DFT results

Within r²SCAN+rVV10 with HSE06 band edges, As on the In site in AlInAs₂ (R3m, No. 160) is found to have a no-phonon line energy for electron trapping by the defect in charge state +1 of 0.70 eV, a relaxation energy for electron capture in charge state +1 of 0.22 eV, a mean phonon energy E_ph for capture of an electron by the +1 charge state of 26 meV, a lower bound on the Huang–Rhys factor S for electron capture in charge state +1 of 8.5, a classical barrier for nonradiative electron capture in the +1 charge state of 0.25 eV and a photoluminescence peak energy for radiative recombination of a conduction-band electron with the defect in charge state +1 of 0.47 eV.